DFT-LDA gives rhombohedral FeMn (R-3m) (remark: not the ground state; doubtful) a calculated Eg of 0.00 eV. HSE predicts that monoclinic CoNb2Se4S2 (C2/m) has a calculated Eg of 0.00 eV.